1. Ba3AlO5 in I4/mcm: MACE-MPA-0 (machine-learned potential) volume of the conventional unit cell (36 atoms) 637.4 Å³, volume per atom 17.70 Å³
2. Au2Cu2In3Sn in P3m1: DFT-PBEsol volume of the conventional unit cell 160.2 Å³, number of formula units Z 1
3. VMo2O6 in P42/mnm: DFT-r2SCAN volume of the conventional unit cell (Z = 2) 191.2 Å³
4. Y2Mg3P4 in P2/m: DFT-r2SCAN volume of the conventional unit cell (18 atoms) 382.9 Å³, volume per atom 21.27 Å³